compound & space group & theory & result \\
\hline
rhombohedral KBr$_2$Cl & R-3m, no. 166 & HSE06 & volume of the unit cell (hexagonal axes) 562.0 Å³; number of atoms in the cell 12 \\
B2CS & P-4m2 & r2SCAN & volume of the unit cell 35.20 Å³; number of formula units Z 1 \\
orthorhombic SrLaGe$_2$ & Pmc2$_1$, no. 26 & r2SCAN & volume of the unit cell (Z = 2) 221.3 Å³ \\
monoclinic PdCo$_2$Pt$_5$Ni$_2$ & P2/m, no. 10 & EAM (force field) & volume of the unit cell 132.3 Å³; number of atoms in the cell 10 \\
delafossite LaCuO$_2$ & - & PBE & volume of the unit cell (hexagonal axes) 220.4 Å³; number of formula units Z 3 \\
cubic Tb$_5$Mg$_{24}$ & I-43m, no. 217 & r2SCAN & volume of the unit cell 1424 Å³; number of atoms in the cell 58 \\
CsCl-type LaCd & Pm-3m & LDA & volume of the unit cell (Z = 1) 55.45 Å³ \\
tetragonal Sc$_2$AuAl & P4/mmm, no. 123 & PBEsol & volume of the unit cell (4 atoms) 76.23 Å³ \\
trigonal Tl$_3$Ga$_3$S$_3$Te$_2$Se & P31m, no. 157 & r2SCAN+D3(BJ) & volume of the unit cell 334.0 Å³; number of formula units Z 1 \\
trigonal MgO & P3m1, no. 156 & rigid-ion Morse (force field) & volume of the unit cell (Z = 6) 145.3 Å³; volume per atom 12.11 Å³ \\
trigonal ScGeAsO$_6$ & P312, no. 149 & r2SCAN & volume of the unit cell 92.43 Å³; number of atoms in the cell 9; volume per atom 10.27 Å³ \\
orthorhombic RhTaO$_4$ & Cmmm, no. 65 & HSE06 & volume of the unit cell (Z = 2) 132.7 Å³ \\
Ba5LaO6 & C2/m & r2SCAN & volume of the unit cell 489.4 Å³; number of atoms in the cell 24; volume per atom 20.39 Å³ \\
ZrTi3Co2Ni2Ge4 & Pm & HSE06 & volume of the unit cell 167.8 Å³; number of formula units Z 1; volume per atom 13.98 Å³ \\
Zr2O3(CO3) & P21/c & r2SCAN+rVV10 & volume of the unit cell 394.2 Å³; number of atoms in the cell 36 \\
rhombohedral Sc$_2$ZnTiO$_6$ & R-3, no. 148 & SevenNet-0 (machine-learned potential) & volume of the unit cell (hexagonal axes, Z = 3) 347.0 Å³ \\